C15H11ClO4 (P2_1, monoclinic) was studied in r2SCAN+rVV10, where its 3p orbital population per Cl atom (occupied states) equals 5.1 and its normalized first moment of the occupied Cl 3p projected density of states about the VBM equals -3.12 eV.

CsK2In3Br6 (C2/m) was studied in r2SCAN + SOC, where its SOC-induced valence-band spin splitting equals 0.00 meV, its spin-splitting parameter α of the valence band equals 0.00 eV Å, its conduction-band spin splitting equals 0.00 meV and its k-linear conduction-band spin-splitting coefficient equals 0.00 eV Å.

Within r²SCAN, NbPdNO (P4/nmm) is found to have a mean density of states in a window of roughly ±0.2 eV centred on E_F of 0.485 states/eV per atom.

Within r2SCAN + SOC, AgCuIn2Se4 (I-42m) (remark: The undoped crystal's own electrons and holes change the coefficient by 10 μV/K or more up to 10¹⁹ per cm³ at 300 K, up to 10²⁰ at 600 K and up to 10²⁰ at 900 K, and the second set's often at heavier doping and lower temperature too. Those values, of which some even have their sign reversed, hang on the gap, and on giving electrons and holes the same relaxation time. r2SCAN usually makes a gap too narrow. HSE06 gives these bands a gap of 0.59 eV) is found to have a thermoelectric power of the undoped crystal parallel to the a axis at 300 K of -72 μV/K, a thermoelectric power of the undoped crystal parallel to the a axis at 600 K of -58 μV/K, a thermoelectric power of the undoped crystal parallel to the a axis at 900 K of -51 μV/K, an undoped c-axis Seebeck coefficient at 300 K of -83 μV/K, an undoped c-axis Seebeck coefficient at 600 K of -71 μV/K and an undoped c-axis Seebeck coefficient at 900 K of -66 μV/K.

YAlSe3 (Cmc2_1, orthorhombic) was studied in r2SCAN+rVV10, where its mean Bader charge on yttrium atoms equals 1.97 e, its mean Bader charge on aluminum atoms equals 2.22 e and its mean Bader charge on selenium atoms equals -1.40 e.

Within r²SCAN, LiScGe2O6 (P2_1/c, monoclinic) is found to have a mass density of 4.14 g/cm^3, a signed distance to the hull of all other phases (positive above) of 1 meV per atom and a cohesive energy of 5.48 eV/atom.

the HfIr3(110)/ZnGeAs2(110) interface was studied in r2SCAN+rVV10 with HSE06 band edges (remark: this method failed a lab check: a barrier's change between two metals on one substrate), where its n-SBH equals 0.75 eV and its p-SBH equals 0.27 eV.

InSn2VCl8 (P-1, triclinic) was studied in HSE, where its max abs(m) in V atomic spheres equals 1.74 Bohr magnetons.

CsLaPbF6 (P31c, trigonal) (ordered, space group P3, 100% unlike pairs) was studied in PET-MAD-S 1.6 (machine-learned potential), where its bulk modulus equals 53 GPa.

MnGeBr4 (C2/m, monoclinic) was studied in r2SCAN+rVV10, where its mass density equals 4.435 g/cm^3, its avg. NN distance r_NN equals 2.710 Å, its lattice parameter a equals 12.72 Å, its lattice constant b equals 3.903 Å, its c equals 6.856 Å and its lattice angle β of the conventional cell equals 100.4 degrees.

A (010)-oriented surface of CaBiS2Br (C2/m, monoclinic) (film thickness 6.0 Å) was studied in HSE, where its computed direct gap E_g,dir equals 2.391 eV.

Within r²SCAN, YWN3 (R3c, rhombohedral) (under uniaxial strain of -3% in the [11-20] direction, other dimensions fixed) is found to have an avg. NN distance r_NN of 1.957 Å, a minimum first-shell coordination distance d_min of W of 1.859 Å and a maximum first-shell bond length around tungsten of 1.876 Å.

RbSrCdBr5 (C2/c, monoclinic) was studied in r2SCAN+rVV10, where its valence-band hole effective mass at an angle of 16° to the reciprocal axis c* equals 2.0 m_e, its m_h* (∥ b) equals 4.7 m_e and its effective mass of holes at 16° to the a-axis equals 10 m_e.

La2MgRuO6 (R-3) was studied in r²SCAN, where its net magnetization equals 0.20 μ_B/atom.

Sc4Zn3CdSn4 (Imm2, orthorhombic) was studied in GGA-PBEsol, where its mean density of states in a window of roughly ±0.4 eV centred on E_F equals 0.431 states/eV per atom and its highest phonon frequency at q = 0 for the cell used in the calculation equals 225.3 cm-1.

Within r²SCAN, Hf3Zr3CoSb2 (P-62m) is found to have an average volume per atom of 20.8 Å3/atom.

Within r2SCAN with HSE06 band edges, a cadmium vacancy defect in ordered Cd0.8Zn0.2S (R3m, rhombohedral) (site 3a: 0 0 0.2) (remark: further charges may be stable) is found to have a PL FWHM (300 K, electron capture, initial charge -1) of 0.36 eV.

Within SevenNet-l3i5 (machine-learned potential), BaEu4La (P4/mmm) is found to have a bulk modulus of 13 GPa.

Within r2SCAN+U shifted to the HSE06 gap, CsCuNiF5 (Imma, orthorhombic) is found to have a n_a(589 nm) of 1.54, a refractive index n along [010] at λ = 589 nm of 1.58 and a refractive index at 589 nm for light polarized along c of 1.59.

Li2Pd (P6/mmm) was studied in r²SCAN, where its N(E_F) equals 0.23 per eV per atom.

Within HSE, a (101)-oriented surface of Lu2MoO6 (I-42m, tetragonal) (LuO termination above O, from the bulk band edges) is found to have a surface ionization potential (IP) of 7.91 eV.

Zr3RuRh2Ga3 (P-62m, hexagonal) was studied in r²SCAN, where its G equals 62.3 GPa, its Young's modulus equals 166 GPa, its Poisson's ratio equals 0.33, its mass density equals 8.68 g/cm^3, its bulk modulus of elasticity equals 162 GPa and its universal anisotropy index (5G_V/G_R + K_V/K_R − 6) equals 0.20.

ZnBe3Te4 (P-4m2, tetragonal) was studied in r²SCAN, where its bulk modulus equals 57 GPa.

Sn3Ge4C (P3m1) was studied in r²SCAN, where its lowest optical phonon frequency at Γ (imaginary shown as negative) equals 34.77 cm-1.

Within r2SCAN+U and HSE06, K6Co2O5 (P4_2/mnm, tetragonal) is found to have a high-frequency relative permittivity of 2.91, a real part of the refractive index of 1.71, a birefringence Δn of 0.033, a sub-bandgap reflectance of 0.068, an electronic contribution to the polarizability of 23.7 Å³ per formula unit and a wavenumber of the highest-lying longitudinal polar phonon of 684 cm-1.

Within r²SCAN, a neutral nickel vacancy defect in SrNiGe (Pnma, orthorhombic) (Ni-rich limit) is found to have an unrelaxed defect formation energy of 1.21 eV and a net moment change of 0.0 Bohr magnetons.

Within GGA-PBEsol, LaNiSnGe (Cmcm, orthorhombic) is found to have a formation energy from the elements of -0.77 eV/atom.

Within r²SCAN, HfRh3Ge2 (P6_3/mmc, hexagonal) is found to have a plasma energy ħω_p of 3.92 eV, a square root of the mean-square Fermi velocity of 5.93 ×10⁵ m/s, a resistivity–mean free path product (ρλ) of 19.8 ×10⁻¹⁶ Ω m², a minimum unscreened plasma frequency of 2.28 eV, a largest principal value of ω_p of 4.53 eV and a ρλ product along the best axis of 15.2 ×10⁻¹⁶ Ω m².

Within HSE, electrons trapped by the film itself in amorphous AlN (mean over sites) (remark: this method missed its lab check in oxides; a learned potential made the glass) is found to have a -1 → 0 charge transition level above the valence band top, atoms fixed in the relaxed structure of charge state -1 of 1.89 eV, a -1 → 0 charge transition level below the conduction band bottom, atoms fixed in the relaxed structure of charge state -1 of 1.62 eV, a -2 → -1 charge transition level above the valence band top, atoms fixed in the relaxed structure of charge state -2 of 1.86 eV and a -2 → -1 charge transition level below the conduction band bottom, atoms fixed in the relaxed structure of charge state -2 of 1.66 eV.

Within r²SCAN, CrRh6Ag (P4/mmm) (remark: without LO-TO splitting) is found to have a highest optical phonon frequency at Γ of 248 cm-1.

BaYFeO4 (Pnma) was studied in r2SCAN+U (on a learned potential's structures, which DFT didn't relax again where its forces were small, with any size correction from that potential's own relaxations), where its copper interstitial migration energy along the most favorable pathway equals 0.578 eV.

Within GGA-PBEsol, Ag2CuInS4 (Aem2) is found to have a formation energy from the elements of -0.22 eV/atom.